DFT results

DFT-r2SCAN predicts that TlNiPuS3 (Cmcm) has a main component Vzz of the EFG tensor at Tl of 1.84 ×10²¹ V/m², an EFG asymmetry parameter η at the Tl site of 0.75, a main component Vzz of the EFG tensor at Ni of -10.3 ×10²¹ V/m², an EFG asymmetry parameter η at the Ni site of 0.31, a magnitude of e²qQ/h at the Ni site of 40.2 MHz and a highest Ni NQR frequency of 20.4 MHz.

DFT-r2SCAN gives Ca3MgZn3 (P21/m) a main component Vzz of the EFG tensor at Mg of -1.04 ×10²¹ V/m², an EFG asymmetry parameter η at the Mg site of 0.39, a magnitude of e²qQ/h at the Mg site of 4.98 MHz and a highest Mg NQR frequency of 1.45 MHz.

DFT-r2SCAN predicts that SnNb3Se6 (P6_322, hexagonal) has a main component Vzz of the EFG tensor at Sn of 0.07 ×10²¹ V/m², an EFG asymmetry parameter η at the Sn site of 0.00, a main component Vzz of the EFG tensor at Se of 6.97 ×10²¹ V/m² and an EFG asymmetry parameter η at the Se site of 0.39.

r²SCAN+rVV10 gives CsN2H5S2O6 (P2_12_12_1, orthorhombic) a main component Vzz of the EFG tensor at Cs of 2.38 ×10²¹ V/m², an EFG asymmetry parameter η at the Cs site of 0.36, a magnitude of e²qQ/h at the Cs site of 0.197 MHz and a highest Cs NQR frequency of 0.042 MHz.

DFT-r2SCAN predicts that EuFe2P2 (I4/mmm) has a main component Vzz of the EFG tensor at P of 1.31 ×10²¹ V/m² and an EFG asymmetry parameter η at the P site of 0.95.

DFT-r2SCAN predicts that CaYAuZn (P4mm, tetragonal) has a main component Vzz of the EFG tensor at Ca of -0.76 ×10²¹ V/m², an EFG asymmetry parameter η at the Ca site of 0.00, a magnitude of e²qQ/h at the Ca site of 0.747 MHz, a highest Ca NQR frequency of 0.160 MHz, a main component Vzz of the EFG tensor at Y of 1.77 ×10²¹ V/m² and an EFG asymmetry parameter η at the Y site of 0.00.

r²SCAN+rVV10 predicts that C10H8ClN3O2Zn (P-1, triclinic) has a main component Vzz of the EFG tensor at Zn of -4.99 ×10²¹ V/m², an EFG asymmetry parameter η at the Zn site of 0.83, a magnitude of e²qQ/h at the Zn site of 14.7 MHz, a highest Zn NQR frequency of 4.01 MHz, a main component Vzz of the EFG tensor at Cl of 10.2 ×10²¹ V/m² and an EFG asymmetry parameter η at the Cl site of 0.06.

r²SCAN+U gives Ca2HfVO6 (C2/m, monoclinic) a main component Vzz of the EFG tensor at Ca of -2.06 ×10²¹ V/m², an EFG asymmetry parameter η at the Ca site of 0.30, a magnitude of e²qQ/h at the Ca site of 2.03 MHz, a highest Ca NQR frequency of 0.431 MHz, a main component Vzz of the EFG tensor at Hf of 10.8 ×10²¹ V/m² and an EFG asymmetry parameter η at the Hf site of 0.73.

DFT-r2SCAN gives Mg4PdIn2 (Cmmm, orthorhombic) a main component Vzz of the EFG tensor at Pd of -2.86 ×10²¹ V/m², an EFG asymmetry parameter η at the Pd site of 0.38, a magnitude of e²qQ/h at the Pd site of 45.7 MHz, a highest Pd NQR frequency of 13.4 MHz, a main component Vzz of the EFG tensor at In of -7.92 ×10²¹ V/m² and an EFG asymmetry parameter η at the In site of 0.83.

DFT-r2SCAN gives Sm3NiAlS7 (P6_3, hexagonal) a main component Vzz of the EFG tensor at Ni of 1.09 ×10²¹ V/m², an EFG asymmetry parameter η at the Ni site of 0.00, a magnitude of e²qQ/h at the Ni site of 4.26 MHz, a highest Ni NQR frequency of 2.13 MHz, a main component Vzz of the EFG tensor at Al of -0.17 ×10²¹ V/m² and an EFG asymmetry parameter η at the Al site of 0.00.

r²SCAN+rVV10 predicts that K3BiBr6 (P21/c) has a main component Vzz of the EFG tensor at Bi of 3.85 ×10²¹ V/m², an EFG asymmetry parameter η at the Bi site of 0.60, a magnitude of e²qQ/h at the Bi site of 39.3 MHz and a highest Bi NQR frequency of 6.35 MHz.

DFT-r2SCAN predicts that La2Rh3GeSi4 (P-4m2, tetragonal) has a main component Vzz of the EFG tensor at La of -5.65 ×10²¹ V/m², an EFG asymmetry parameter η at the La site of 0.83, a magnitude of e²qQ/h at the La site of 28.2 MHz, a highest La NQR frequency of 5.59 MHz, a main component Vzz of the EFG tensor at Ge of -13.0 ×10²¹ V/m² and an EFG asymmetry parameter η at the Ge site of 0.00.

r²SCAN+rVV10 gives C9H3Cl4NO2 (P2_12_12_1, orthorhombic) a main component Vzz of the EFG tensor at N of -10.6 ×10²¹ V/m², an EFG asymmetry parameter η at the N site of 0.37, a magnitude of e²qQ/h at the N site of 5.23 MHz and a highest N NQR frequency of 4.41 MHz.

DFT-r2SCAN predicts that Hf6CN5 (C2/m, monoclinic) has a main component Vzz of the EFG tensor at C of -0.08 ×10²¹ V/m² and an EFG asymmetry parameter η at the C site of 0.19.

r²SCAN+rVV10 predicts that Cs2GeB4S9 (C2, monoclinic) has a main component Vzz of the EFG tensor at Ge of -3.08 ×10²¹ V/m², an EFG asymmetry parameter η at the Ge site of 0.64, a magnitude of e²qQ/h at the Ge site of 14.6 MHz and a highest Ge NQR frequency of 2.35 MHz.

DFT-r2SCAN predicts that Sc6SnAs2Te3 (C2/m, monoclinic) has a main component Vzz of the EFG tensor at Sn of -2.25 ×10²¹ V/m², an EFG asymmetry parameter η at the Sn site of 0.24, a main component Vzz of the EFG tensor at As of -0.89 ×10²¹ V/m², an EFG asymmetry parameter η at the As site of 0.10, a magnitude of e²qQ/h at the As site of 6.66 MHz and a highest As NQR frequency of 3.34 MHz.